DFT results

Compound & Space group & Theory & Result \\
\hline
PrCuS₂ & P2₁/c & DFT-r2SCAN & RMS atomic displacement (S, a axis, 298 K) 0.088 Å; u_rms(S) along b at 298 K 0.083 Å; rms displacement of S along c at 298 K 0.087 Å \\
2H-MoTe2 & P63/mmc & r2SCAN+rVV10 & rms displacement of Mo along c at 298 K 0.072 Å; Mo RMS displacement ⊥ c at 298 K 0.078 Å; rms displacement of Te along c at 298 K 0.077 Å; Te RMS displacement ⊥ c at 298 K 0.083 Å \\
MgIn₂GeN₄ & I4̄2m & DFT-r2SCAN & rms displacement of Mg along c at 298 K 0.078 Å; Mg RMS displacement ⊥ c at 298 K 0.074 Å; rms displacement of In along c at 298 K 0.071 Å; In RMS displacement ⊥ c at 298 K 0.067 Å; rms displacement of Ge along c at 298 K 0.060 Å; Ge RMS displacement ⊥ c at 298 K 0.060 Å \\
Sr2Cu2O5 & Pbam & DFT-r2SCAN & RMS atomic displacement (O, a axis, 298 K) 0.102 Å; u_rms(O) along b at 298 K 0.096 Å; rms displacement of O along c at 298 K 0.086 Å \\